| compound | space group | method | result |
|---|---|---|---|
| Cu3Ir | No. 139 | optB88-vdW | unit cell volume (8 atoms) 101.9 Å³; volume per atom 12.74 Å³ |
| LiYTe2 | No. 166 | r2SCAN | unit cell volume (hexagonal axes, 12 atoms) 347.7 Å³ |